First-principles data

Task: estimate the DFT (r2SCAN) result for LuBiMg2O6 (space group R3).
Answer: cell volume (hexagonal axes) 362.1 Å³ and number of formula units Z 3

Task: estimate the DFT-PBE result for ordered Sc0.5In0.5N (space group P4/mmm).
Answer: cell volume (4 atoms) 49.11 Å³

Q: What does r2SCAN+rVV10 give for CsCaSiTe3 (space group P-31m)?
A: The cell volume is 468.8 Å³ and the number of formula units Z is 2.

Task: estimate the MACE-MPA-0 (machine-learned potential) result for AlCu3 (space group R-3m).
Answer: cell volume (hexagonal axes, 12 atoms) 149.7 Å³

Q: What does DFT (r2SCAN) give for ordered Cs2Ga0.5Al0.5Bi2 (space group Pnma)?
A: The cell volume (40 atoms) is 1847 Å³.

Task: estimate the r2SCAN+rVV10 result for In5AlAs3Sb3 (space group P3m1).
Answer: cell volume (12 atoms) 365.0 Å³

Q: What does DFT (LDA) give for CaMgCo4S8 (space group F-43m)?
A: The cell volume (56 atoms) is 926.2 Å³.

Task: estimate the hybrid DFT (HSE06) result for ordered GaAs0.875P0.125 (space group F-43m).
Answer: cell volume 1446 Å³ and number of atoms in the cell 64

Q: What does CHGNet 0.3.0 (machine-learned potential) give for Pb2La2ZnW2O12 (space group R-3)?
A: The cell volume (hexagonal axes) is 784.8 Å³ and the number of atoms in the cell is 57.

Q: What does DFT (r2SCAN) give for TlSe-type InGaTe2 (space group I4/mcm)?
A: The cell volume is 494.5 Å³ and the number of formula units Z is 4.

Task: estimate the DFT (r2SCAN) result for Nd2GaTe (space group R-3m).
Answer: cell volume (hexagonal axes, 12 atoms) 366.2 Å³

Task: estimate the DFT (r2SCAN) result for Sr4FeO5 (space group Pmmm).
Answer: cell volume 318.2 Å³ and number of atoms in the cell 20

Task: estimate the MS0 result for Pd2InHf (space group Cmmm).
Answer: cell volume (Z = 2) 141.9 Å³ and volume per atom 17.74 Å³

Task: estimate the r2SCAN+rVV10 result for HBr2 (space group P21/c).
Answer: cell volume 307.9 Å³ and number of atoms in the cell 12

Q: What does DFT-PBE give for TaBe3B2 (space group P6/mmm)?
A: The cell volume (6 atoms) is 51.12 Å³ and the volume per atom is 8.520 Å³.

Task: estimate the DFT (r2SCAN) result for HfZrTiN3 (space group I4mm).
Answer: cell volume 134.3 Å³ and number of atoms in the cell 12

Q: What does DFT (LDA) give for Ti2RuPtGa2 (space group P-6m2)?
A: The cell volume is 85.75 Å³, the number of atoms in the cell is 6 and the volume per atom is 14.29 Å³.

Q: What does DFT-PBE give for Mg3Zn2O5 (space group I4/mmm)?
A: The cell volume is 197.0 Å³ and the number of formula units Z is 2.

Task: estimate the DFT (r2SCAN) result for BaZnOTe (space group P63mc).
Answer: cell volume 207.3 Å³ and number of atoms in the cell 8

Task: estimate the r2SCAN+U result for PaRuV2O8 (space group Cmmm).
Answer: cell volume 271.9 Å³ and number of atoms in the cell 24

Task: estimate the DFT (r2SCAN) result for TiNbSb (space group I4mm).
Answer: cell volume (Z = 2) 111.5 Å³

Task: estimate the revTPSS result for Ge2Nb4GaSiSb4 (space group I-42m).
Answer: cell volume (24 atoms) 444.5 Å³ and volume per atom 18.52 Å³

Q: What does r2SCAN+rVV10 give for Ni2Ir2Cu (space group C2/m)?
A: The cell volume is 122.0 Å³ and the number of formula units Z is 2.

Q: What does DFT (r2SCAN) give for LaCuSe2 (space group P3m1)?
A: The cell volume is 102.4 Å³ and the number of formula units Z is 1.